Calculations on ZnGe2F6 [C2/c] with r2SCAN meta-GGA yield an energy above hull of 111 meV/atom, a cohesive energy of 3.86 eV/atom and a density of 4.04 g/cm³. With r2SCAN meta-GGA, we obtain for monoclinic Fr2SiB4O9 [#5] an energy above hull of 0.0 meV/atom, a density of 4.68 g/cm³ and a formation energy with spin-orbit coupling of -2.647 eV/atom. With r2SCAN meta-GGA, we obtain for wolframite-type ScNbO4 [#13] an energy above hull of 0.0 meV/atom, a cohesive energy of 7.00 eV/atom and a density of 4.80 g/cm³. Calculations on trigonal CdTaSbO6 [#163] with r2SCAN meta-GGA yield an energy above hull of 58 meV/atom, a cohesive energy of 5.27 eV/atom, a density of 7.33 g/cm³ and a formation energy with spin-orbit coupling of -2.082 eV/atom. Calculations on orthorhombic Na2AgCdCl5 [#36] with r²SCAN+rVV10 yield an energy above hull of 42 meV/atom, a cohesive energy of 3.02 eV/atom and a density of 3.46 g/cm³. With r2SCAN meta-GGA, we obtain for AcAmZr2O7 [Imma] an energy above hull of 4 meV/atom, a cohesive energy of 7.02 eV/atom, a density of 7.97 g/cm³ and a formation energy with spin-orbit coupling of -3.662 eV/atom. Calculations on monoclinic Cs3AmF7 [#8] with r2SCAN meta-GGA yield an energy above hull of 9 meV/atom, a cohesive energy of 4.24 eV/atom, a density of 4.99 g/cm³ and a formation energy with spin-orbit coupling of -3.323 eV/atom. Calculations on tetragonal AgCuPtF6 [#102] with r²SCAN+U yield an energy above hull of 121 meV/atom, a density of 6.29 g/cm³ and a formation energy with spin-orbit coupling of -1.469 eV/atom.